DFT results

Task: estimate the DFT (r2SCAN) result for Y₂Sc₃Si₄ (space group P2₁/c).
Answer: cell volume V 367.2 Å³ and number of formula units Z 2

Q: What does PBE+D3(BJ) give for ZnSnO₂ (space group P4mm)?
A: The unit cell volume is 67.09 Å³ and the number of formula units Z is 1.

Q: What does DFT (r2SCAN) give for NbPdAl₂ (space group P4/mmm)?
A: The volume of the conventional unit cell (4 atoms) is 61.68 Å³.

Task: estimate the r2SCAN+rVV10 result for RhBi₄ (space group Ia3̄d).
Answer: conventional cell volume (Z = 24) 3384 Å³ and volume per atom 28.20 Å³

Q: What does r2SCAN+rVV10 give for CaSb (space group P6₃/mmc)?
A: The unit cell volume (Z = 2) is 128.0 Å³.

Task: estimate the PET-OMat-S (machine-learned potential) result for Ag₂ZnGeTe₄ (space group I4̄).
Answer: conventional cell volume 504.1 Å³ and number of atoms in the cell 16

Q: What does DFT (PBEsol) give for LaRhAl2 (space group Cmcm)?
A: The unit cell volume is 317.5 Å³ and the number of formula units Z is 4.

Task: estimate the PET-MAD-S 1.6 (machine-learned potential) result for Au₄AgIn (space group Cmmm).
Answer: cell volume V 222.4 Å³, number of atoms in the cell 12 and volume per atom 18.53 Å³

Task: estimate the hybrid DFT (HSE06) result for Ta5Rh (space group P4/mmm).
Answer: cell volume V 103.4 Å³ and number of formula units Z 1

Q: What does hybrid DFT (HSE06) give for Ca₉Sc₂O₁₂ (space group Cmcm)?
A: The cell volume is 1215 Å³ and the number of atoms in the cell is 92.

Q: What does DFT (r2SCAN) give for LiCaCuS₂ (space group P3m1)?
A: The unit cell volume is 87.60 Å³ and the number of atoms in the cell is 5.

Task: estimate the r2SCAN+rVV10 result for CsSb₄Cl₁₃ (space group I4̄).
Answer: unit cell volume (36 atoms) 1062 Å³